DFT-r2SCAN gives Os6Yb4O19 [I23] an electrons per atom (filled shells, Yb 5d) of 0.9, a band centre from the Fermi level (filled shells, Yb 5d) of -4.83 eV, an electrons per atom (filled shells, Yb 4f) of 13.3, a band centre from the Fermi level (filled shells, Yb 4f) of -1.50 eV, an electrons per atom (filled shells, Os 5d) of 5.5 and a band centre from the Fermi level (filled shells, Os 5d) of -4.85 eV.

DFT-r2SCAN gives ScRuRh2B [P4/mmm] an electrons per atom (filled shells, Sc 3d) of 1.7, a band centre from the Fermi level (filled shells, Sc 3d) of -2.14 eV, an electrons per atom (filled shells, Ru 4d) of 7.3, a band centre from the Fermi level (filled shells, Ru 4d) of -2.18 eV, an electrons per atom (filled shells, Rh 4d) of 8.2 and a band centre from the Fermi level (filled shells, Rh 4d) of -2.89 eV.

DFT-r2SCAN gives TiMoSn4 [I4/mcm] an electrons per atom (filled shells, Ti 3d) of 2.8, a band centre from the Fermi level (filled shells, Ti 3d) of -1.72 eV, an electrons per atom (filled shells, Mo 4d) of 5.6, a band centre from the Fermi level (filled shells, Mo 4d) of -1.98 eV, an electrons per atom (filled shells, Sn 5s) of 1.4 and a band centre from the Fermi level (filled shells, Sn 5s) of -7.28 eV.

DFT-r2SCAN gives VHfAgO5 [C2/c] an electrons per atom (filled shells, Ag 4d) of 9.9, a band centre from the valence band top (filled shells, Ag 4d) of -1.37 eV, an electrons per atom (filled shells, Hf 5d) of 1.7, a band centre from the valence band top (filled shells, Hf 5d) of -3.96 eV, an electrons per atom (filled shells, V 3d) of 2.9 and a band centre from the valence band top (filled shells, V 3d) of -4.45 eV.

DFT-r2SCAN gives LiV3Co4Sb4 [I-42m] an electrons per atom (filled shells, Sb 5p) of 3.8 and a band centre from the valence band top (filled shells, Sb 5p) of -3.51 eV.

r2SCAN+rVV10 predicts that Cu2AgFrSe2 [C2/m] has an electrons per atom (filled shells, Ag 4d) of 9.8, a band centre from the valence band top (filled shells, Ag 4d) of -4.11 eV, an electrons per atom (filled shells, Cu 3d) of 9.8, a band centre from the valence band top (filled shells, Cu 3d) of -2.03 eV, an electrons per atom (filled shells, Se 4p) of 4.9 and a band centre from the valence band top (filled shells, Se 4p) of -2.87 eV.

DFT-r2SCAN gives MgSc2Hf3N6 [C2/m] an electrons per atom (filled shells, Sc 3d) of 1.5, a band centre from the Fermi level (filled shells, Sc 3d) of -4.13 eV, an electrons per atom (filled shells, Hf 5d) of 2.2, a band centre from the Fermi level (filled shells, Hf 5d) of -4.97 eV, an electrons per atom (filled shells, N 2p) of 4.3 and a band centre from the Fermi level (filled shells, N 2p) of -4.85 eV.

r2SCAN+rVV10 predicts that GdKS2 [R-3m] has an electrons per atom (filled shells, K 3p) of 6.0, a band centre from the valence band top (filled shells, K 3p) of -12.66 eV, an electrons per atom (filled shells, Gd 5d) of 1.8, an electrons per atom (filled shells, Gd 4f) of 7.1, a band centre from the valence band top (filled shells, Gd 4f) of -3.74 eV and an electrons per atom (filled shells, S 3p) of 4.9.

r2SCAN+rVV10 gives C8H14Cl4CuN4S2 [P-1] an electrons per atom (filled shells, H 1s) of 0.6, a band centre from the valence band top (filled shells, H 1s) of -6.47 eV, an electrons per atom (filled shells, S 3p) of 3.7, a band centre from the valence band top (filled shells, S 3p) of -3.95 eV, an electrons per atom (filled shells, Cl 3p) of 5.6 and a band centre from the valence band top (filled shells, Cl 3p) of -2.14 eV.

r2SCAN+rVV10 predicts that Li2Ge3Br8 [C2/m] has an electrons per atom (filled shells, Ge 4s) of 2.0, a band centre from the valence band top (filled shells, Ge 4s) of -6.23 eV, an electrons per atom (filled shells, Ge 4p) of 1.6, an electrons per atom (filled shells, Br 4p) of 5.4 and a band centre from the valence band top (filled shells, Br 4p) of -2.48 eV.

DFT-r2SCAN gives AuPd2Ti2 [Cmcm] an electrons per atom (filled shells, Ti 3d) of 2.8, a band centre from the Fermi level (filled shells, Ti 3d) of -2.17 eV, an electrons per atom (filled shells, Pd 4d) of 9.2, a band centre from the Fermi level (filled shells, Pd 4d) of -3.68 eV, an electrons per atom (filled shells, Au 5d) of 9.5 and a band centre from the Fermi level (filled shells, Au 5d) of -5.36 eV.

DFT-r2SCAN predicts that ZnRu4Zr5 [P4/mmm] has an electrons per atom (filled shells, Zr 4d) of 3.0, a band centre from the Fermi level (filled shells, Zr 4d) of -2.70 eV, an electrons per atom (filled shells, Ru 4d) of 7.4, a band centre from the Fermi level (filled shells, Ru 4d) of -2.79 eV, an electrons per atom (filled shells, Zn 3d) of 9.9 and a band centre from the Fermi level (filled shells, Zn 3d) of -7.43 eV.